First-principles data

According to r²SCAN, the (011) surface of Pd4GeSb (Pnma) has a work function Φ of 4.55 eV.

At the HSE level, Co6GaGe4Zn (P6/mmm, #191) shows a calculated energy gap of 0.00 eV.

According to r2SCAN+U+rVV10, γ-FeHO2 (Cmc21, #36) has a paramagnetic Curie temperature θp of -456 K. As measured, FeHO2 (β, I4/m) has a Curie-Weiss temperature of -640 K.

At the r²SCAN level, a (010)-oriented surface of ordered Pb2CdS1.5Se1.5 (C2/m, #12) (12.4 Å thick layer) shows a surface electron affinity χ of 3.36 eV.

At the DFT-LDA level, Co2RuSi2 (I4/mmm, #139) (+2% (001) biaxial strain, out-of-plane dimension fixed) shows a net magnetic moment μ of 0.07 μ_B/atom.

At the HSE level, BiO4P (Cmcm, #63) shows a calculated energy gap of 5.15 eV. In experiments on BiO4P (phase not stated), the band gap is 4.2 eV (approximate value).

At the GGA-PBEsol level, CuMo4Nb5 (P4/mmm, #123) (remark: without LO-TO splitting) shows a top zone-centre optical mode of 257 cm⁻¹.

According to r²SCAN, Cs2Na2OIBr (I4mm) has a minimum optical phonon frequency ω_min at the Γ point (imaginary modes negative) of 32.66 cm⁻¹, a mean clamped-ion dielectric constant of 3.031, a long-wavelength refractive index n∞ averaged over polarisation directions of 1.741 and a refractive index difference ne − no of 0.089.

According to r2SCAN+rVV10, Cs2F4I2Ru (C2/m, #12) has a conduction-band effective mass of 9.00 mₑ.

At the r²SCAN level, ordered In0.125Al0.875N (Cm, #8) shows an In-site Vzz of 2.61 ×10²¹ V/m², an indium electric field gradient (EFG) asymmetry parameter of 0.34, an In quadrupolar coupling magnitude of 48.7 MHz and a highest pure quadrupole resonance frequency of indium of 8.04 MHz.

According to r2SCAN+rVV10, melt-quenched amorphous Ga–Ge–Se (10 at.% Ga, 30 at.% Ge and 60 at.% Se) (remark: a learned potential made the glass) has a mean Born effective charge of gallium of 2.47 e, a mean Born effective charge of germanium of 2.35 e and a mean Born effective charge of selenium of -1.59 e.

According to r2SCAN + SOC, CaF4V (I41md, #109) has a m_orb(V) for M ∥ c of -0.027 Bohr magnetons and a m_orb(V) for M ∥ [1 −1 0] of -0.027 Bohr magnetons.

At the r²SCAN level, Ba8LaRh7F40 (P-1) shows a calculated energy gap of 1.12 eV.

According to r²SCAN, Mn5S8Sc2 (I4/mmm, #139) has a G of 48 GPa and a modulus of elasticity in tension of 121 GPa.

According to r²SCAN, AsO4Y (P21/c, #14) has a calculated energy gap of 4.92 eV.

At the GGA-PBEsol level, ordered YCuSnSe2.5S0.5 (P1, #1) shows a bulk modulus B0 of 43 GPa.